According to r2SCAN+rVV10, Na₂CsI₃ [Immm, no. 71] has a volume of 41.5 Å^3/atom.
According to PET-OMAD-S (machine-learned potential), ordered W₀.₅Mo₀.₅P₁.₂₅As₀.₇₅ [Cm, no. 8] (3 GPa) has a volume of 15.1 Å^3/atom.